DFT results

Q: What does r2SCAN give for Ag₂Cr₃NbS₈ in C2?
A: The ΔE_f is -0.87 eV atom⁻¹.